We ran r²SCAN+U on the (101) face of calcium manganese oxide (Ca2MnO4) (space group I4/mmm, no. 139) (terminated by MnO over O, from the bulk band edges) and found that its surface ionization potential (IP) is 5.47 eV.
We ran DFT-HSE06 on the (100) face of NiV2O6·4H2O (space group C2/c, no. 15) (terminated by O over VH, from the bulk band edges) and found that its surface ionization potential (IP) is 7.98 eV.
We ran r²SCAN+rVV10 on the (100) face of SrTeO4 (space group P21/c, no. 14) and found that its surface ionization potential (IP) is 6.03 eV.
When the (001) surface of La2NiRuO6 (space group P21/c) (ending in La2O2 over 2 O, from the bulk band edges) is calculated with DFT-r2SCAN, the surface ionization potential (IP) is 2.30 eV.
When a (110) slab of potassium lithium tin telluride (K2Li2SnTe4) (about 9 Å thick (on the ordered crystal's own axes), with Se for the outermost Te) is calculated with TM, the ionization potential (IP) is 5.51 eV.
We ran r²SCAN+rVV10 on the (20-1) face of C12H8FeN10 (space group C2/m, no. 12) (terminated by H over H (out of NH), C, C (out of CH), H, half a plane of C, C, H (out of CH), N, N, N (out of NH), 2 C, 2 N and Fe, from the bulk band edges) and found that its surface ionization potential (IP) is 3.25 eV.
We ran DFT-HSE06 on the (001) face of CuHgSCl (space group Pmma, no. 51) (terminated by Cl over Cu2Hg, from the bulk band edges) and found that its surface ionization potential (IP) is 6.49 eV.
When the (010) face of triclinic NiV2O6 is calculated with r²SCAN+U, the surface ionization potential (IP) is 7.80 eV.
We ran DFT-HSE06 on the (010) surface of BiCuO2 (space group C2/m) (ending in BiCuO2 over BiCuO2, from the bulk band edges) and found that its surface ionization potential (IP) is 5.36 eV.
When the (100) face of lithium beryllium arsenide (LiBeAs) (space group P4/nmm, no. 129) (terminated by half a plane of LiBeAs over LiBeAs, from the bulk band edges) is calculated with DFT-r2SCAN, the surface ionization potential (IP) is 4.40 eV.
When the (11-20) face of sodium mercury fluoride (NaHgF3) (space group R3c, no. 161) (5.9 Å film) is calculated with DFT-r2SCAN, the surface ionization potential (IP) is 7.49 eV.
When the (10-10) face of strontium zinc fluoride (SrZn2F6) (space group P-31m, no. 162) (terminated by 2 F over Zn, from the bulk band edges) is calculated with DFT-r2SCAN, the surface ionization potential (IP) is 8.06 eV.